Formula; Space group; Functional; Result
Ti3WRu3Co; P4mm; DFT (PBEsol); "unit-cell volume (Z = 1) 111.1 Å³; volume per atom 13.89 Å³"
Hf2TaAl; P4/mmm; MACE-MPA-0 (machine-learned potential); "unit-cell volume 76.45 Å³; number of atoms in the cell 4"
Cd5Te4S; I-4; r²SCAN+rVV10; "unit-cell volume 648.6 Å³; number of formula units Z 2"
GeIrF8; C2; r²SCAN+rVV10; unit-cell volume (20 atoms) 231.6 Å³
Cd4MgSeTe4; Imm2; DFT-LDA; "unit-cell volume (20 atoms) 641.0 Å³; volume per atom 32.05 Å³"
Mo2Ti2C3; I4/mmm; DFT (PBEsol); "unit-cell volume 157.5 Å³; number of atoms in the cell 14"
LaCsGe2O6; C2/c; r2SCAN meta-GGA; "unit-cell volume 666.4 Å³; number of atoms in the cell 40"
KSbTe2; P4mm; DFT (PBEsol); "unit-cell volume (Z = 1) 152.7 Å³; volume per atom 38.17 Å³"
BC8 Sn; -; GFN1-xTB (tight binding); unit-cell volume (16 atoms) 479.6 Å³
SbB5P6; Amm2; PBE+D3(BJ); "unit-cell volume 389.6 Å³; number of atoms in the cell 24"
YCuGa2; Cmcm; r2SCAN meta-GGA; unit-cell volume (16 atoms) 292.2 Å³
ScZn2KTe4; C2/m; r2SCAN meta-GGA; unit-cell volume (16 atoms) 515.2 Å³
AgCu8Mg3; P3m1; r2SCAN meta-GGA; unit-cell volume (12 atoms) 166.2 Å³
NiTi7Si8; Pm; DFT (PBEsol); "unit-cell volume 227.2 Å³; number of atoms in the cell 16"
PtIr; Pm-3m; PET-OMAD-S (machine-learned potential); "unit-cell volume (Z = 1) 29.70 Å³; volume per atom 14.85 Å³"
Sc2GaAlN4; C2/m; DFT (PBEsol); "unit-cell volume 160.0 Å³; number of formula units Z 2; volume per atom 10.00 Å³"